Ti5Nb4Pt6B18 (P-3m1), (0001) surface; r2SCAN meta-GGA; electron work function 5.55 eV
tetragonal RhPd₆Ag (P4/mmm, #123); HSE06 hybrid DFT; theoretical electronic band gap 0.00 eV
9R-barium metasilicate; DFT (PBEsol); volume per atom 11.7 Å³/atom
tetragonal CuHg₂BS₄ (I-4, #82), hole transport; r2SCAN + SOC (remark: The undoped crystal's own electrons and holes change the coefficient by 10 μV/K or more up to 10¹⁹ per cm³ at 600 K and up to 10²⁰ at 900 K, and the second set's often at heavier doping and lower temperature too. Those values, of which some even have their sign reversed, hang on the gap, and on giving electrons and holes the same relaxation time. r2SCAN usually makes a gap too narrow. HSE06 gives these bands a gap of 1.27 eV); thermoelectric power (TEP) at 900 K with doping of 1e+18 per cubic centimetre -178 μV K⁻¹; thermoelectric power (TEP) at 900 K with doping of 1e+19 per cubic centimetre 104 μV K⁻¹; thermoelectric power (TEP) at 900 K with doping of 1e+20 per cubic centimetre 379 μV K⁻¹; thermoelectric power (TEP) at 900 K with doping of 1e+21 per cubic centimetre 205 μV K⁻¹
Pd (001)/Sr₂TiO₄ (001); r2SCAN+rVV10 (remark: this method failed a lab check: a work of adhesion's change between two substrates); work of separation 1.24 J/m²; work of adhesion (limited to the metal's work of cohesion) 1.24 J/m²; equilibrium contact angle 114 degrees
orthorhombic RuTeSe (Pca2₁, #29); HSE06 hybrid DFT; theoretical minimum direct band gap 1.11 eV
Sr4MnTiO8 (Cmmm), neutral Mn vacancy, Mn-rich; r2SCAN+U; ΔEf 10.15 eV
TiW (110) [bcc (110)]/BaSiN₂ (010); r2SCAN+rVV10; shortest nearest-neighbor distance across the interface 3.56 Å; interface dipole potential 2.75 eV
F-43m CdSe(100) on F-43m CdS(100), fit 2; r2SCAN+rVV10; valence band offset (CdSe relative to CdS) 0.49 eV
6H-Ba₃CoSb₂O₉; r2SCAN+U; energy offset ΔE to the next same-spin valence band 0.00 eV
monoclinic Cu₂NiO₄ (C2/m, #12); r2SCAN+U; pressure coefficient of the band gap dE_g/dP -47.0 meV/GPa; theoretical hydrostatic deformation potential of the gap (dE_g/dlnV) 3.59 eV; theoretical logarithmic volume derivative of the minimum direct bandgap 3.93 eV; d ln μ/d ln V of the magnetic moment μ 0.08; bulk modulus B 76.4 GPa
SrCaInSn (F-43m); r2SCAN meta-GGA; volume-specific absorption cross-section σ_abs/V of a small sphere in H₂O (400–700 nm) 29 μm²/μm³; volume-specific absorption cross-section σ_abs/V of a small sphere in H₂O (700–1350 nm) 5.9 μm²/μm³
orthorhombic Y₂Ir₂Cu (Immm, #71); r2SCAN meta-GGA; wavelength at the reflectance minimum 570 nm; reflectivity at the bottom of the spectral dip 45 %
trigonal K₂YO₂(01-12) surface (P-3m1, #164); r2SCAN meta-GGA; surface energy σ 0.24 J/m²
Lu3Pd2Ga9 (Immm); r2SCAN meta-GGA; nearest-neighbour spacing d(Ga–Ga) 2.47 Å; NN Pd–Ga separation 2.57 Å; NN Lu–Pd separation 3.00 Å; NN Lu–Ga separation 3.03 Å
orthorhombic Sn₄GeSbI(011) surface (Fdd2, #43); r2SCAN meta-GGA; surface energy σ 0.23 J/m²
Sn3Ta5O15 (P4bm); r2SCAN meta-GGA; magnetization M 0.00 Bohr magnetons per atom
CuPt-ordered In₀.₅Al₀.₅P (R3m, #160); r2SCAN meta-GGA; volume per atom 23.0 Å³/atom
tetragonal Sc₅Rh₄Cu (P4/mmm, #123); r2SCAN meta-GGA; D(EF) 0.36 per eV per atom
trigonal Nb₃AlC₂N₂ (P3m1, #156), V(C)× defect (site 1 of 2), calculated in a cell of 32 atoms; r2SCAN meta-GGA; near-Fermi-level density of states (DOS, window half-width ≈ 0.4 eV) 0.419 states/eV per atom
rock salt germanium(II) selenide (Fm-3m, #225); DFT-LDA; E_f -0.27 eV/atom [experiment: GeSe (Pnma): formation enthalpy -50.3 kJ/mol, or -0.26066 eV/atom (298.15 K)]
AgAlSeS (I212121); r2SCAN meta-GGA; hull distance 4 meV per atom; cohesive energy per atom 3.81 eV/atom; D_calc 4.47 g/cm³
monoclinic PdNb₂S₄Se₂ (C2/m, #12); r2SCAN+D3(BJ); a-axis length 12.14 Å; lattice parameter b 3.301 Å; c-axis length 9.952 Å; D_calc 5.303 g/cm³; mean nearest-neighbour (NN) spacing 2.425 Å; β (conventional cell) 114.8 degrees
tetragonal Zr₂SiP₃ (P-4m2, #115); r2SCAN meta-GGA; ⟨q_Bader⟩(Zr) 1.72 e; ⟨q_Bader⟩(Si) 0.01 e; ⟨q_Bader⟩(P) -1.15 e